crystal & space group & theory & Ag 4d-band center vs. VBM (occupied states) [eV] & 4p orbital population per Br atom (occupied states) & Br 4p-band center vs. VBM (occupied states) [eV] \\
\hline
Rb2TlAgBr6 & P21/c & r2SCAN+rVV10 & -2.64 & 5.5 & -1.92 \\